{"compound": "Nb2O12P3", "space_group": "C2/c", "method": "DFT (r2SCAN)", "intraband plasma frequency [eV]": 0.56, "Fermi-surface rms average of vF [×10⁵ m/s]": 1.06, "product of resistivity and mean free path [×10⁻¹⁶ Ω m²]": 186, "plasma frequency along the direction where it is lowest [eV]": 0.18, "maximum plasma frequency [eV]": 0.88, "ρλ product along the best axis [×10⁻¹⁶ Ω m²]": 79.5}
{"compound": "Mo3Ta2Ti", "space_group": "P4/mmm", "method": "PET-OMAD-S (machine-learned potential)", "remark": "without LO-TO splitting", "highest-frequency Γ mode without LO–TO splitting [cm^-1]": 267}
{"compound": "BaSnO3(110) with a BiScO3(010) overlayer", "method": "r2SCAN+rVV10", "work of separation (WoS) [J m⁻²]": 2.81, "d_min (film–substrate) [Å]": 2.02}
{"compound": "EuH8KN4", "space_group": "C2/c", "method": "DFT (r2SCAN)", "formation energy per atom [eV atom⁻¹]": -0.49}
{"compound": "AgBaSe3Y", "space_group": "Cmcm", "system": "holes", "method": "r2SCAN + SOC", "highest power factor normalised by the relaxation time at room temperature [×10¹⁰ W/(m K² s)]": 4.7, "highest power factor normalised by the relaxation time at 600 K [×10¹⁰ W/(m K² s)]": 14, "highest power factor normalised by the relaxation time at 900 K [×10¹⁰ W/(m K² s)]": 24}
{"compound": "La3O6Sc", "space_group": "R-3", "system": "at T = 300 K", "method": "DFT (r2SCAN)", "50% thermal conductivity accumulation frequency [cm^-1]": 48, "90% thermal conductivity accumulation frequency [cm^-1]": 121}
{"compound": "BaCr2O4", "space_group": "Pmmn", "method": "r2SCAN+U", "largest on-site spin moment (sphere-integrated) [μ_B]": 2.42, "avg. spin splitting (VBM − 1 eV to VBM) [eV]": 0.003, "splitting between spin-up and spin-down bands averaged over the bottom 1 eV of empty states [eV]": 0.010}
{"compound": "ordered CdTe0.25Se0.75", "space_group": "R3m", "system": "vacant Te site (VTe), at the defect's most favorable μ limit", "method": "r2SCAN+rVV10 with HSE06 band edges", "remark": "further charges may be stable", "ΔEf(q = +2) with the Fermi energy at the VBM [eV]": 0.45, "ΔEf(q = 0) with the Fermi energy at the VBM [eV]": 0.74}
{"compound": "Bi4O12Si3", "space_group": "I-43d", "system": "free carriers (electrons)", "method": "r2SCAN + SOC", "highest power factor normalised by the relaxation time at room temperature [×10¹⁰ W/(m K² s)]": 8.2, "highest power factor normalised by the relaxation time at 600 K [×10¹⁰ W/(m K² s)]": 8.8, "highest power factor normalised by the relaxation time at 900 K [×10¹⁰ W/(m K² s)]": 9.0}
{"compound": "AuCuMg3PdY3", "space_group": "P3", "system": "neutral Y antisite on the Mg site (YMg), 27-atom supercell, elemental reference states", "method": "hybrid DFT (HSE06)", "remark": "doubtful: it includes the strain energy of another functional's geometry", "ΔEf [eV]": 0.63}
{"compound": "GaNaO4Zn2", "space_group": "I-42m", "system": "+2% biaxial strain parallel to (110)", "method": "DFT-PBEsol", "remark": "without LO-TO splitting", "highest-frequency Γ mode without LO–TO splitting [cm^-1]": 620}
{"compound": "NbO4Sc", "space_group": "Pnc2", "system": "Sc-site vanadium", "method": "r2SCAN with HSE06 band edges", "charge-state transition level (2+/1+) referenced to the VBM [eV]": 2.38, "charge-state transition level (2+/1+) under the CBM [eV]": 2.54, "charge-state transition level (1+/0) referenced to the VBM [eV]": 2.96, "charge-state transition level (1+/0) under the CBM [eV]": 1.96, "charge-state transition level (0/1-) referenced to the VBM [eV]": 4.05, "charge-state transition level (0/1-) under the CBM [eV]": 0.86}
{"compound": "Al2HfMo2", "space_group": "P4/mbm", "method": "DFT (r2SCAN)", "C_abs/V of a small sphere in water (400–700 nm) [μm²/μm³]": 8.8, "C_abs/V of a small sphere in water (700–1350 nm) [μm²/μm³]": 3.8}
{"compound": "ordered In0.6Al0.4As", "space_group": "R3m", "system": "under an applied pressure of 2 GPa", "method": "DFT (r2SCAN)", "lowest ω_opt(Γ) (< 0 if imaginary) [cm^-1]": 34.25}
{"compound": "MgZnSb4", "space_group": "P41", "method": "DFT (r2SCAN)", "bulk modulus B0 [GPa]": 39}
{"compound": "B4Ir3Ru2Y2", "space_group": "Fmmm", "method": "DFT (r2SCAN)", "bulk modulus B0 [GPa]": 220}